Computed values

With r2SCAN meta-GGA, we obtain for orthorhombic La$_{2}$Pt$_{3}$Si$_{5}$ (space group Ibam, orthorhombic) a volume of 18.1 Å³/atom. Calculations on rhombohedral Zr$_{2}$Ir$_{3}$Cd$_{2}$ (space group R$\bar{3}$m, rhombohedral) (-1.2% uniaxial deformation along [1$\bar{1}$00]) with r2SCAN meta-GGA (remark: without LO-TO splitting) yield a highest zone-center phonon of 205 cm-1.